MgIn₆Ga (P4/mmm, tetragonal); DFT-r2SCAN; shear modulus G 8.2 GPa; tensile modulus 23.2 GPa; Poisson's ratio ν 0.41; density ρ 6.68 g/cm^3; bulk modulus 45.0 GPa; elastic anisotropy index Aᵁ 0.43
YRuGa4 (Pmma); DFT-r2SCAN; shear modulus G 53.0 GPa; tensile modulus 136 GPa; Poisson's ratio ν 0.29; density ρ 7.30 g/cm^3; bulk modulus 106 GPa; elastic anisotropy index Aᵁ 0.41
LiY4N4 (I4/mmm); DFT-r2SCAN; shear modulus G 91 GPa; tensile modulus 217 GPa
PbMo₆Se₈ Chevrel phase; DFT-r2SCAN; shear modulus G 23.0 GPa; tensile modulus 61.6 GPa; Poisson's ratio ν 0.34; density ρ 7.25 g/cm^3; bulk modulus 60.8 GPa; elastic anisotropy index Aᵁ 1.6 [experimental value: Pb0.5Mo3Se4 (alloy, rhombohedral, R-3): density 7.42 g/cm³ (directly measured density)]
Ba2Pd6GaB (R-3m); DFT-r2SCAN; shear modulus G 26.3 GPa; tensile modulus 72.2 GPa; Poisson's ratio ν 0.37; density ρ 8.46 g/cm^3; bulk modulus 93.6 GPa; elastic anisotropy index Aᵁ 0.53
defect chalcopyrite HgAl₂Te₄; r2SCAN+rVV10; shear modulus G 18.5 GPa; tensile modulus 46.8 GPa; Poisson's ratio ν 0.27; density ρ 5.65 g/cm^3; bulk modulus 33.5 GPa; elastic anisotropy index Aᵁ 0.95 [experimental value: density 5.81 g/cm³ (defect chalcopyrite, structure assignment uncertain)]
La₂Al₃Ge₄ (Cmce, orthorhombic); DFT-r2SCAN; shear modulus G 40.5 GPa; tensile modulus 103 GPa; Poisson's ratio ν 0.27; density ρ 5.75 g/cm^3; bulk modulus 72.5 GPa
Mn₅Al (C2/m, monoclinic); DFT-r2SCAN; shear modulus G 64.6 GPa; tensile modulus 150 GPa; Poisson's ratio ν 0.16; density ρ 5.80 g/cm^3; bulk modulus 73.4 GPa; elastic anisotropy index Aᵁ 0.92
MgCo4O8 (C2/m); r2SCAN+U; shear modulus G 70.8 GPa; tensile modulus 176 GPa; Poisson's ratio ν 0.24; density ρ 4.91 g/cm^3; bulk modulus 99.9 GPa; elastic anisotropy index Aᵁ 2.1
Au3InO6 (R-3m); DFT-r2SCAN; shear modulus G 21 GPa; tensile modulus 52 GPa
SrCuTaS₄ (P2₁/m, monoclinic); r2SCAN+rVV10; shear modulus G 10.0 GPa; tensile modulus 26.3 GPa; Poisson's ratio ν 0.31; density ρ 4.48 g/cm^3; bulk modulus 12.1 GPa; elastic anisotropy index Aᵁ 13
Te₂Se (P6₃mc, hexagonal); r2SCAN+rVV10; shear modulus G 14 GPa; tensile modulus 36 GPa
Tm₂O₂(O₂) (C2/m, monoclinic); DFT-r2SCAN; shear modulus G 72 GPa; tensile modulus 189 GPa
Na₄Ni₅O₁₀ (P1̄, triclinic); r2SCAN+U; shear modulus G 70 GPa; tensile modulus 175 GPa
Mg4(CN2)3Cl2 (P-3m1); r2SCAN+rVV10; shear modulus G 19 GPa; tensile modulus 50 GPa
Ti₃Ru₄Al (I4/mmm, tetragonal); DFT-r2SCAN; shear modulus G 115 GPa; tensile modulus 296 GPa; Poisson's ratio ν 0.28; density ρ 8.45 g/cm^3; bulk modulus 229 GPa; elastic anisotropy index Aᵁ 0.22
β-Zr₂N₂S; r2SCAN+rVV10; shear modulus G 80 GPa; tensile modulus 207 GPa
Ti₂CoIr₂CuGa₂ (P4̄m2, tetragonal); DFT-r2SCAN; shear modulus G 67.9 GPa; tensile modulus 183 GPa; Poisson's ratio ν 0.35; density ρ 11.2 g/cm^3; bulk modulus 202 GPa; elastic anisotropy index Aᵁ 2.0
orthorhombic ZnGeN2 (Pna21); DFT-r2SCAN; shear modulus G 104 GPa; tensile modulus 262 GPa
Sr₂Cu(PO₄)₂ (C2/m, monoclinic); DFT-r2SCAN; shear modulus G 31.2 GPa; tensile modulus 82.0 GPa; Poisson's ratio ν 0.31; density ρ 3.85 g/cm^3; bulk modulus 71.7 GPa; elastic anisotropy index Aᵁ 1.7
CuAsTe₂ (Pnma, orthorhombic); r2SCAN+rVV10; shear modulus G 18 GPa; tensile modulus 47 GPa
Pd₄CuSb (Cmmm, orthorhombic); DFT-r2SCAN; shear modulus G 29.8 GPa; tensile modulus 84.2 GPa; Poisson's ratio ν 0.41; density ρ 11 g/cm^3; bulk modulus 159 GPa; elastic anisotropy index Aᵁ 19
Zr5Fe2Pd (I4/mcm); DFT-r2SCAN; shear modulus G 26.6 GPa; tensile modulus 73.9 GPa; Poisson's ratio ν 0.39; density ρ 7.40 g/cm^3; bulk modulus 110 GPa; elastic anisotropy index Aᵁ 0.11
Cr₂SiO₈ (P3̄, trigonal); r2SCAN+rVV10; shear modulus G 31 GPa; tensile modulus 72 GPa